Simulation summary

Li2PtGa (space group F-43m) by r2SCAN → volume of the conventional unit cell 217.4 Å³, number of formula units Z 4
Ni6AgBi (space group P4/mmm) by SOGGA → volume of the conventional unit cell 99.99 Å³, number of atoms in the cell 8
TaCoSi$_{2}$ (space group Immm) by r2SCAN → volume of the conventional unit cell 616.3 Å³, number of formula units Z 12, volume per atom 12.84 Å³
HfSiN$_{2}$O (space group Cm) by PBEsol → volume of the conventional unit cell (20 atoms) 283.7 Å³, volume per atom 14.19 Å³
Na2O (space group Pn-3m) by rVV10 → volume of the conventional unit cell (6 atoms) 127.3 Å³
V$_{2}$MoSi$_{6}$ (space group C222) by r2SCAN → volume of the conventional unit cell 230.2 Å³, number of atoms in the cell 18
Li2SO4·H2O (space group P21) by PBE0 → volume of the conventional unit cell (20 atoms) 209.2 Å³
IrGe (space group Pnma) by r2SCAN → volume of the conventional unit cell 125.2 Å³, number of formula units Z 4
KYbO$_{2}$ (space group R$\bar{3}$m) by PBEsol → volume of the conventional unit cell (hexagonal axes, Z = 3) 179.9 Å³, volume per atom 14.99 Å³
rock-salt MnO by optB88-vdW → volume of the conventional unit cell 86.08 Å³, number of atoms in the cell 8
rock-salt ScAs (space group Fm$\bar{3}$m) by PBE → volume of the conventional unit cell (8 atoms) 165.1 Å³
KNaF2 (space group R-3m) by PBEsol → volume of the conventional unit cell (hexagonal axes) 275.4 Å³, number of formula units Z 3